Calculated properties

compound	space group	theory	result
Y3HfRh4	P4/mmm	DFT-r2SCAN	unit-cell volume (8 atoms) 154.2 Å³
B4 MgSe	-	ωB97X	volume of the unit cell 105.7 Å³; number of atoms in the cell 4
CoNiW<sub>2</sub>P<sub>4</sub>	P-3m1	SevenNet-0 (machine-learned potential)	conventional cell volume (8 atoms) 107.9 Å³
Cs<sub>2</sub>PdBr<sub>6</sub>	Fm-3m	DFT-PBE	unit cell volume (36 atoms) 1339 Å³